Calculated properties

At the hybrid DFT (HSE06) level, Pd3IrTe6 [Cm, no. 8] shows an electronic DOS in a window of about ±0.2 eV centered on the Fermi energy of 0.272 states/eV per atom.

At the DFT (PBEsol) level, HfNiGe [P4/nmm] (on the lattice of TaNiGe) shows an electronic DOS in a window of about ±0.2 eV centered on the Fermi energy of 0.502 states/eV per atom.

According to DFT (PBEsol), CaZn2Cu4 [I4/mmm] has an electronic DOS in a window of about ±0.2 eV centered on the Fermi energy of 0.351 states/eV per atom, a G_Hill of 36.42 GPa, a VRH-averaged elastic modulus E of 97.31 GPa, a C11 of 146.2 GPa, a C12 of 89.68 GPa and a C13 of 58.15 GPa.

According to MS-PBEl, the (100) surface of TaCoNi2 [I-4m2] (5.4 Å film) has an electronic DOS in a window of about ±0.2 eV centered on the Fermi energy of 1.230 states/eV per atom.

According to hybrid DFT (HSE06), Nb3Ti2Mo [Amm2] has an electronic DOS in a window of about ±0.2 eV centered on the Fermi energy of 1.034 states/eV per atom.

According to DFT (PBEsol), SnSbO4 [I-4m2, no. 119] (same cell size and shape as SnBiO4) has an electronic DOS in a window of about ±0.2 eV centered on the Fermi energy of 0.219 states/eV per atom.

According to DFT (r2SCAN), ZrTa2SiC4 [P3m1, no. 156] has an electronic DOS in a window of about ±0.2 eV centered on the Fermi energy of 0.570 states/eV per atom, a G_Hill of 64.80 GPa, a VRH-averaged elastic modulus E of 174.3 GPa, a C11 of 301.5 GPa, a C12 of 121.3 GPa and a C13 of 144.7 GPa.

According to DFT (PBEsol), Ag2Ni3In [R-3m, no. 166] has an electronic DOS in a window of about ±0.2 eV centered on the Fermi energy of 0.800 states/eV per atom, a G_Hill of 47.80 GPa, a VRH-averaged elastic modulus E of 128.8 GPa, a C11 of 215.9 GPa, a C12 of 115.7 GPa and a C13 of 105.5 GPa.

According to mBEEF, SrAl2SnO6 [P4/mmm, no. 123] has an electronic DOS in a window of about ±0.2 eV centered on the Fermi energy of 0.151 states/eV per atom.

According to hybrid DFT (HSE06), CuAl4 [R-3m, no. 166] has an electronic DOS in a window of about ±0.2 eV centered on the Fermi energy of 0.331 states/eV per atom.

According to hybrid DFT (HSE06), a (0001)-cut slab of Ru2IrO6 (approximately 8 Å thick, {111} in cubic notation) has an electronic DOS in a window of about ±0.2 eV centered on the Fermi energy of 0.121 states/eV per atom.

According to WC, BaBiO3 [Pm-3m] (at 4 GPa) has an electronic DOS in a window of about ±0.2 eV centered on the Fermi energy of 0.162 states/eV per atom.

At the r2SCAN-L level, HfPt2Au [I4/mmm, no. 139] ((001) plane strained biaxially by +1%) shows an electronic DOS in a window of about ±0.2 eV centered on the Fermi energy of 0.295 states/eV per atom, an average electron speed at the Fermi level of 6.727 10⁵ m/s, a ΔE vs. the undeformed cell of 2.445 meV/atom and a half-trace of the in-plane stress tensor (compression negative) of 2.488 GPa.

At the HISS level, TaPd2Au [I4/mmm] (on the lattice of TaPd2Cu) shows an electronic DOS in a window of about ±0.2 eV centered on the Fermi energy of 0.452 states/eV per atom, an average electron speed at the Fermi level of 4.315 10⁵ m/s, a G_Hill of 109.8 GPa, a VRH-averaged elastic modulus E of 297.1 GPa, a C11 of 408.7 GPa and a C12 of 305.4 GPa.

According to rVV10, Ti4C3 [C2/m, no. 12] has an electronic DOS in a window of about ±0.2 eV centered on the Fermi energy of 0.419 states/eV per atom.

According to r2SCAN+rVV10, PtS2F2 [C2/m, no. 12] (at a pressure of 4.5 GPa) has an electronic DOS in a window of about ±0.2 eV centered on the Fermi energy of 0.404 states/eV per atom.

According to mBEEF, Nb5Cr [Cmmm, no. 65] has an electronic DOS in a window of about ±0.2 eV centered on the Fermi energy of 1.226 states/eV per atom.

At the optPBE-vdW level, rock salt ZrN ([001], [110] shear strain component = +6.75%) shows an electronic DOS in a window of about ±0.2 eV centered on the Fermi energy of 0.331 states/eV per atom, an average electron speed at the Fermi level of 9.777 10⁵ m/s and a τ of 7.659 GPa.

According to DFT (r2SCAN), Nb3Cr3Ge2 [R32, no. 155] has an electronic DOS in a window of about ±0.2 eV centered on the Fermi energy of 0.480 states/eV per atom.

At the WC level, PtCd [P4/nmm, no. 129] shows an electronic DOS in a window of about ±0.2 eV centered on the Fermi energy of 0.488 states/eV per atom.

At the r2SCAN+rVV10 level, La3AuGa2 [P4/mmm] (-0.75% biaxial strain in the (001) plane) shows an electronic DOS in a window of about ±0.2 eV centered on the Fermi energy of 0.821 states/eV per atom, a ΔE vs. the undeformed cell of 0.170 meV/atom and a half-trace of the in-plane stress tensor (compression negative) of -0.302 GPa.

According to DFT (PBEsol), B20 MnSi (+0.5% uniaxial strain parallel to [001]) has an electronic DOS in a window of about ±0.2 eV centered on the Fermi energy of 0.689 states/eV per atom, a spin polarization around the Fermi energy of -35.55 %, a largest atomic spin magnetic moment of 0.939 Bohr magnetons, a ΔE vs. the undeformed cell of 0.277 meV/atom and a stress along the uniaxial loading direction (positive for tension) of 1.766 GPa. In the lab, unstrained MnSi (B20, P213) shows an ordered moment of 0.4 μB (for Mn, approximate, low-temperature helical phase).

According to hybrid DFT (HSE06), the (100) surface of SrIr2Si2 [I4/mmm] (16.4 Å film) has an electronic DOS in a window of about ±0.2 eV centered on the Fermi energy of 0.346 states/eV per atom.

At the DFT (r2SCAN) level, La2DyAg [I4/mmm, no. 139] shows an electronic DOS in a window of about ±0.2 eV centered on the Fermi energy of 2.030 states/eV per atom, a spin polarization around the Fermi energy of -44.66 % and a largest atomic spin magnetic moment of 4.804 Bohr magnetons.